DFT results

r2SCAN gives hexagonal AlCaSi in P63/mmc a formation energy per atom of -0.4 eV atom⁻¹. r²SCAN+U+rVV10 predicts that tetragonal Ti2CsCl7 in I41/amd has a formation energy per atom of -2.0 eV atom⁻¹. r²SCAN+U gives orthorhombic Co2Ag3F7 in Imm2 a formation energy per atom of -1.7 eV atom⁻¹. r²SCAN+D4 predicts that monoclinic Li3Ti4N9 in C2/m has a formation energy per atom of -1.3 eV atom⁻¹.